First-principles data

DFT (r2SCAN) run on Au₃Pt₂Mg₄ (space group C2/m) finished: platinum 5d density of states at the Fermi energy per eV per platinum atom = 0.16, gold 5d density of states at the Fermi energy per eV per gold atom = 0.048
DFT (r2SCAN) run on HfMo₂/AlN(0001̄) interface finished: energy per unit interface area = 1.73 J m⁻²
r2SCAN+rVV10 run on CaBaAs (space group I4/mmm) finished: Vzz at the Ba nucleus = -0.88 ×10²¹ V/m², Ba quadrupolar asymmetry parameter ηQ = 0.00, magnitude of the Ba quadrupole coupling constant = 5.01 MHz, frequency of the uppermost Ba NQR line = 2.50 MHz, Vzz at the Ca nucleus = 0.49 ×10²¹ V/m², Ca quadrupolar asymmetry parameter ηQ = 0.68
PBEsol+DMFT at 600 K with a fixed double counting run on GaFe₃Si₂ (space group P3̄m1), double counting: fixed, bands: pbesol, kelvin: 600 finished: share of the density of states projected onto magnetic ions at the poorer gap edge in dynamical mean-field theory (0 if there is no gap or a wide band sets it) = 0.00 %
DFT (r2SCAN) run on PdCoNiS₄ (space group Imma) finished: Vzz at the Ni nucleus = -1.28 ×10²¹ V/m², Ni quadrupolar asymmetry parameter ηQ = 0.19, magnitude of the Ni quadrupole coupling constant = 5.00 MHz, frequency of the uppermost Ni NQR line = 2.52 MHz, Vzz at the Co nucleus = -1.75 ×10²¹ V/m², Co quadrupolar asymmetry parameter ηQ = 0.34
DFT (r2SCAN) run on AlGa₂As₃ (space group I4̄m2), under 1.5 GPa finished: lowest Γ-point phonon frequency excluding acoustic modes (imaginary reported as negative) = 73.22 cm⁻¹, orientation-averaged phonon thermal conductivity at room temperature = 38.19 W/mK, lattice thermal conductivity κ⊥ (normal to c) at room temperature = 41.41 W/mK, orientation-averaged phonon thermal conductivity at room temperature for isotopically pure material = 38.85 W/mK
DFT (r2SCAN) run on Pt₂Rh₂Co₃ (space group C2/m) finished: rigidity modulus = 86.0 GPa, modulus of elasticity = 229 GPa, Poisson's coefficient ν = 0.33, crystallographic density Dx = 13.9 g/cm^3, inverse volume compressibility = 223 GPa, elastic anisotropy (universal index) = 2.5
DFT (r2SCAN) run on Au₆CuSr₂Si (space group R3̄m) finished: unscreened Drude plasma frequency ħω_p = 4.92 eV, lowest bare plasma energy over all polarisations = 3.77 eV, lowest plasmon excitation energy = 9.60 eV, Q_LSP (−ε′/ε″) at 633 nm = 0.60, solar absorptance of an opaque sample = 38 %, fraction of daylight transmitted by a 10-nm-thick film = 36 %